Computed values

Task: estimate the MACE-MPA-0 (machine-learned potential) result for CuP$_{2}$ (P2$_{1}$/c, monoclinic).
Answer: cell volume V 194.5 Å³ and number of formula units Z 4

Task: estimate the DFT (r2SCAN) result for TaNb$_{4}$CN$_{4}$ (I4mm, tetragonal).
Answer: cell volume V 217.2 Å³ and number of formula units Z 2

Task: estimate the r2SCAN+rVV10 result for Ga$_{7}$As$_{3}$O$_{18}$ (P$\bar{1}$, triclinic).
Answer: cell volume 277.8 Å³ and number of atoms in the cell 28

Task: estimate the SevenNet-0 (machine-learned potential) result for LaCe$_{2}$SnO (P4/mmm, tetragonal).
Answer: volume of the conventional unit cell (Z = 1) 122.0 Å³ and volume per atom 24.41 Å³

Q: What does DFT-PBEsol give for TaTiSi$_{3}$C$_{5}$ (Cm, monoclinic)?
A: The volume of the conventional unit cell is 231.7 Å³ and the number of formula units Z is 2.

Q: What does rVV10 give for ZrSnS3Se (Pmn21)?
A: The volume of the conventional unit cell (Z = 2) is 294.3 Å³.

Q: What does PET-OMat-S (machine-learned potential) give for Ba2PtSi (Amm2)?
A: The unit cell volume is 254.7 Å³ and the number of formula units Z is 2.

Q: What does DFT-PBEsol give for Ru3Rh (P63/mmc)?
A: The volume of the conventional unit cell is 107.2 Å³ and the number of atoms in the cell is 8.

Q: What does DFT (r2SCAN) give for SmEuIr$_{4}$ (F$\bar{4}$3m, cubic)?
A: The cell volume V is 439.7 Å³ and the number of formula units Z is 4.

Task: estimate the MACE-MPA-0 (machine-learned potential) result for Sn$_{3}$SiO$_{8}$ (C2, monoclinic).
Answer: unit cell volume (24 atoms) 321.8 Å³

Q: What does DFT-PBEsol give for K2Li2HfS4 (C2/m)?
A: The unit-cell volume (18 atoms) is 373.6 Å³ and the volume per atom is 20.75 Å³.

Task: estimate the hybrid DFT (HSE06) result for CuCdGeO$_{4}$ (Imma, orthorhombic).
Answer: unit cell volume (28 atoms) 320.0 Å³

Q: What does r2SCAN+SOC give for Ag$_{6}$CdGa (P4/mmm, tetragonal)?
A: The cell volume is 139.3 Å³, the number of atoms in the cell is 8 and the volume per atom is 17.41 Å³.

Task: estimate the rev-vdW-DF2 result for PtMoTe$_{4}$ (P$\bar{3}$m1, trigonal).
Answer: unit cell volume 153.4 Å³ and number of formula units Z 1

Q: What does DFT-PBEsol give for Mg$_{3}$CdZn$_{4}$Se$_{8}$ (P3m1, trigonal)?
A: The unit cell volume (16 atoms) is 390.9 Å³.

Task: estimate the r2SCAN+rVV10 result for ReTcBr8 (Pc).
Answer: unit cell volume (Z = 2) 566.8 Å³